Simulation summary

## KAg2IrCl6 (R-3)
r²SCAN+rVV10 results
K root mean square displacement (1D RMSD) at 0 K: 0.069 angstrom
Ag root mean square displacement (1D RMSD) at 0 K: 0.058 angstrom
Ir root mean square displacement (1D RMSD) at 0 K: 0.036 angstrom
Cl root mean square displacement (1D RMSD) at 0 K: 0.062 angstrom

## ZrNi$_{4}$P$_{2}$ (P4$_{2}$/mnm)
r2SCAN results
Zr root mean square displacement (1D RMSD) at 0 K: 0.036 angstrom
Ni root mean square displacement (1D RMSD) at 0 K: 0.040 angstrom
P root mean square displacement (1D RMSD) at 0 K: 0.044 angstrom

## Mn2ZrGe4O12 (P4/nbm)
r²SCAN+U results
Mn root mean square displacement (1D RMSD) at 0 K: 0.046 angstrom
Zr root mean square displacement (1D RMSD) at 0 K: 0.032 angstrom
Ge root mean square displacement (1D RMSD) at 0 K: 0.035 angstrom
O root mean square displacement (1D RMSD) at 0 K: 0.055 angstrom

## CsLuCdTe$_{3}$ (Cmcm)
r²SCAN+rVV10 results
Cs root mean square displacement (1D RMSD) at 0 K: 0.051 angstrom
Lu root mean square displacement (1D RMSD) at 0 K: 0.038 angstrom
Cd root mean square displacement (1D RMSD) at 0 K: 0.045 angstrom
Te root mean square displacement (1D RMSD) at 0 K: 0.041 angstrom

## ZrNiGe (Pnma)
r2SCAN results
Zr root mean square displacement (1D RMSD) at 0 K: 0.035 angstrom
Ni root mean square displacement (1D RMSD) at 0 K: 0.042 angstrom
Ge root mean square displacement (1D RMSD) at 0 K: 0.037 angstrom

## BaCo(PO$_{4}$)$_{2}$ (R-3)
r²SCAN+U results
Ba root mean square displacement (1D RMSD) at 0 K: 0.041 angstrom
Co root mean square displacement (1D RMSD) at 0 K: 0.034 angstrom
P root mean square displacement (1D RMSD) at 0 K: 0.039 angstrom
O root mean square displacement (1D RMSD) at 0 K: 0.056 angstrom

## CaZnTi2O6 (C2/c)
r2SCAN results
Ca root mean square displacement (1D RMSD) at 0 K: 0.051 angstrom
Zn root mean square displacement (1D RMSD) at 0 K: 0.044 angstrom
Ti root mean square displacement (1D RMSD) at 0 K: 0.039 angstrom
O root mean square displacement (1D RMSD) at 0 K: 0.060 angstrom

## SrZn$_{2}$N$_{2}$ (P-3m1)
r2SCAN results
Sr root mean square displacement (1D RMSD) at 0 K: 0.038 angstrom
Zn root mean square displacement (1D RMSD) at 0 K: 0.042 angstrom
N root mean square displacement (1D RMSD) at 0 K: 0.056 angstrom

## Mg2MnSbO6 (P1)
r²SCAN+U results
Mg root mean square displacement (1D RMSD) at 0 K: 0.049 angstrom
Mn root mean square displacement (1D RMSD) at 0 K: 0.037 angstrom
Sb root mean square displacement (1D RMSD) at 0 K: 0.028 angstrom
O root mean square displacement (1D RMSD) at 0 K: 0.052 angstrom

## MnPt$_{4}$ (I4/m)
r2SCAN results
Mn root mean square displacement (1D RMSD) at 0 K: 0.043 angstrom
Pt root mean square displacement (1D RMSD) at 0 K: 0.030 angstrom

## CaPdP$_{2}$O$_{7}$ (Imma)
r2SCAN results
Ca root mean square displacement (1D RMSD) at 0 K: 0.051 angstrom
Pd root mean square displacement (1D RMSD) at 0 K: 0.035 angstrom
P root mean square displacement (1D RMSD) at 0 K: 0.042 angstrom
O root mean square displacement (1D RMSD) at 0 K: 0.058 angstrom

## Be2TeS (I-42d)
r2SCAN results
Be root mean square displacement (1D RMSD) at 0 K: 0.068 angstrom
Te root mean square displacement (1D RMSD) at 0 K: 0.035 angstrom
S root mean square displacement (1D RMSD) at 0 K: 0.047 angstrom

## HfSn2 (P6222)
r2SCAN results
Hf root mean square displacement (1D RMSD) at 0 K: 0.032 angstrom
Sn root mean square displacement (1D RMSD) at 0 K: 0.036 angstrom

## Ba(OH)$_{2}$·3H$_{2}$O (Pnma)
r²SCAN+rVV10 results
Ba root mean square displacement (1D RMSD) at 0 K: 0.041 angstrom
O root mean square displacement (1D RMSD) at 0 K: 0.073 angstrom
H root mean square displacement (1D RMSD) at 0 K: 0.132 angstrom

## SrMgBiF (P4/nmm)
r²SCAN+rVV10 results
Sr root mean square displacement (1D RMSD) at 0 K: 0.045 angstrom
Mg root mean square displacement (1D RMSD) at 0 K: 0.060 angstrom
Bi root mean square displacement (1D RMSD) at 0 K: 0.035 angstrom
F root mean square displacement (1D RMSD) at 0 K: 0.067 angstrom

## potarite (PdHg) (P4/mmm)
r2SCAN results
Pd root mean square displacement (1D RMSD) at 0 K: 0.041 angstrom
Hg root mean square displacement (1D RMSD) at 0 K: 0.034 angstrom